Crystal  Symmetry  Theory  4p-projected electron count per Ga site in the occupied bands  Occupied Ga 4p band center relative to the Fermi level [eV]
BaAuGa  P213  DFT (r2SCAN)  2.8  -2.15